Simulation summary

Within r2SCAN+rVV10, CuSb2 (space group P-3m1) is found to have a density of states at the Fermi level of 0.43 per eV per atom.
Sc2Ru3Zn (space group R-3m) was studied in r2SCAN, where its Ru quadrupolar coupling magnitude equals 54.3 MHz, its highest NQR transition frequency for Ru equals 15.0 MHz, its Vzz at the Zn nucleus equals -6.39 ×10²¹ V/m², its asymmetry parameter η of the Zn EFG tensor equals 0.00, its Zn quadrupolar coupling magnitude equals 18.8 MHz and its highest NQR transition frequency for Zn equals 5.65 MHz.
Within r2SCAN, the 119Sn Mössbauer spectrum of CaScSn₂ (space group Amm2) is found to have an average isomer shift relative to CaSnO₃ or SnO₂ of 1.96 mm/s.
Within r2SCAN, BaMg₄AuZn₂ (space group R3̄m) is found to have a spectral width of the hyperbolic regime of 0.00 eV and an average interband ε₂ between 800 and 2500 nm of 44.
Within HSE06, a neutral interstitial hydrogen atom (Hᵢ) in Fe₉PtPdNi (space group Amm2) (supercell of 24 atoms) is found to have a total magnetization of the cell of 56.73 μB and a largest local spin magnetic moment μ_spin of 3.257 μB.
Within r2SCAN, Li2PO2N (space group Cmc21) (at 600 K) is found to have an a-axis κph within one 100 nm crystallite of 5.0 W/(m K), a b-axis κph within one 100 nm crystallite of 6.0 W/(m K) and a κL along c in a single 100 nm grain of 8.5 W/(m K).
A magnesium-for-aluminum substitution (MgAl) in Al₂SiO₅ (space group Pnnm) (4e (0, 0, 0.24)) was studied in r2SCAN with HSE06 band edges (remark: further charges may be stable), where its number of unpaired electrons in the 0 charge state equals 1 and its number of unpaired electrons in the -1 charge state equals 0.00.
wolframite NiWO₄ ((010) in-plane biaxial strain of +1.5%) was studied in HSE06 (remark: not the ground state), where its theoretical E_gap equals 3.6 eV. Measurements on unstrained NiWO4 (wolframite, P2/c) find a band gap of 2.97 eV.
Within HSE06, the (010) surface of SrGa2S4 (space group Cccm) (ending in half a plane of Sr over S, from the bulk band edges) is found to have a CBM depth below vacuum of 1.1 eV.
Within r2SCAN, Zr₄P₂Se₃S (space group Pm) (-0.75% strain applied along the [100] axis) (remark: doubtful) is found to have a N(E) within ~0.2 eV of EF of 0.337 states/eV per atom.
Within r2SCAN, Ti₂PdSb (space group P4/mmm) is found to have a N_3d(EF) of Ti in states/(eV·Ti atom) of 0.58, a N_4d(EF) of Pd in states/(eV·Pd atom) of 0.14, a N_5s(EF) of Sb in states/(eV·Sb atom) of 0.009 and a N_5p(EF) of Sb in states/(eV·Sb atom) of 0.074.
Within r2SCAN+U+rVV10 shifted to the HSE06 gap, RbWCl₆ (space group C2/c) is found to have a static index of refraction (electronic only) of 2.12, an ion-clamped dielectric constant of 4.50, a refractive index at a wavelength of 589 nm of 2.42, a long-wavelength refractive-index anisotropy of 0.069, a Δn at 589 nm of 0.143 and a direct absorption onset at α = 1 μm⁻¹ of 1.49 eV.
Within r2SCAN, Na₅TbW₄O₁₆ (space group I4₁/a) is found to have a per-atom electron population of the occupied Tb(5d) states of 1.1, a terbium 5d band centre (filled states only, valence band top at zero) of -2.89 eV, a per-atom electron population of the occupied W(5d) states of 3.2, a tungsten 5d band centre (filled states only, valence band top at zero) of -3.47 eV, a per-atom electron population of the occupied O(2p) states of 4.9 and an oxygen 2p band centre (filled states only, valence band top at zero) of -1.87 eV.
Within r2SCAN, TaNb6W3 (space group P21/m) is found to have a plasma energy ħω_p of 5.91 eV, a vF,rms of 4.92 ×10⁵ m/s, a resistivity–mean free path product (ρλ) of 7.62 ×10⁻¹⁶ Ω m², a minimum plasma frequency of 5.75 eV, an ωp,max of 6.03 eV and a ρλ product along the best axis of 7.24 ×10⁻¹⁶ Ω m².
Within r2SCAN+rVV10, Sr₂Pd₄AgBi₃ (space group P4̄m2) is found to have a ΔHf of -0.6 eV atom⁻¹.
Within r2SCAN, MnSnSb (space group Fmmm) is found to have a Vzz at the Sb nucleus of -12.2 ×10²¹ V/m², an asymmetry parameter η of the Sb EFG tensor of 0.72, a Sb quadrupolar coupling magnitude of 160 MHz and a highest NQR transition frequency for Sb of 44.4 MHz.
Sc₄SnAsSe₂ (space group P2/m) was studied in r2SCAN, where its density of states at the Fermi level equals 0.30 per eV per atom.
A neutral sulfur monovacancy (VS) (site 2 of 4) in a sheet of Sn₂PtS₄Se₂ (supercell of 27 atoms) was studied in HSE06, where its vertical distance between the top and bottom atoms equals 3.384 Å, its mean outward relaxation of the nearest neighbours around the defect equals 0.112 Å and its largest host-atom relaxation distance equals 0.544 Å.
Within r2SCAN+rVV10, Zn₂SiTe₄ (space group I4̄2m) (300 K) is found to have a 50% thermal conductivity accumulation frequency at 100 nm grain size of 39 cm⁻¹ and a 90% thermal conductivity accumulation frequency at 100 nm grain size of 75 cm⁻¹.
Ca₆PdSb₂Au₃ (space group Immm) was studied in AM05, where its N(E) within ~0.4 eV of EF equals 0.311 states/eV per atom.
Within LDA, ZrSbSe (space group Immm) is found to have a wavenumber of the lowest-lying optical phonon at the Brillouin zone centre (negative if imaginary) of 83.33 cm⁻¹.
Within r2SCAN + SOC, TlPbI₃ (space group Cmcm) is found to have an undoped Seebeck coefficient at 900 K in the density-of-states scattering model of -911 μV K⁻¹.
Within r2SCAN, SrRu₂Ge₂B (space group P4/mmm) is found to have a (ρλ)_max (worst transport axis) of 19.8 ×10⁻¹⁶ Ω m².
Within r2SCAN, the (101) surface of TbFe4Al8 (space group I4/mmm) is found to have a surface formation energy of 1.9 J/m2.